DFT results

TbV4Ge2 (P42/mnm, no. 136) was studied in DFT (PBE), where its ΔEf equals -0.3 eV atom⁻¹.
Nb3N4 (Fd-3m, no. 227) was studied in r2SCAN meta-GGA, where its ΔEf equals -1.1 eV atom⁻¹.
Within DFT (PBEsol), Ti4AuAsC2 (P-6m2) is found to have a ΔEf of -0.8 eV atom⁻¹.
Within r2SCAN+rVV10, ZnN4H8Cl2 (C2/m, no. 12) is found to have a ΔEf of -0.5 eV atom⁻¹.
BiInAs2 (R3m, no. 160) was studied in HSE06 hybrid DFT (remark: doubtful: it includes the strain energy of another functional's geometry), where its ΔEf equals 0.1 eV atom⁻¹.
Ca5Au4Al (P4/mmm, no. 123) was studied in SevenNet-0 (machine-learned potential), where its ΔEf equals -0.7 eV atom⁻¹.
Sr2Y2CP2 (Cm, no. 8) was studied in r2SCAN meta-GGA, where its ΔEf equals -1.1 eV atom⁻¹.
Mg12In5Ga2 (C2/m, no. 12) was studied in r2SCAN meta-GGA, where its ΔEf equals -0.1 eV atom⁻¹.
ZnCd3STe3 (R3m, no. 160) was studied in r2SCAN meta-GGA, where its ΔEf equals -0.6 eV atom⁻¹.
Mo6W5Ru (Immm, no. 71) was studied in r2SCAN meta-GGA, where its ΔEf equals 0.1 eV atom⁻¹.
Within r2SCAN meta-GGA, Sc3RuRh2Ge3 (Amm2, no. 38) is found to have a ΔEf of -1.0 eV atom⁻¹.
Within r2SCAN meta-GGA, HfWMn2 (P4/mmm, no. 123) is found to have a ΔEf of 0.1 eV atom⁻¹.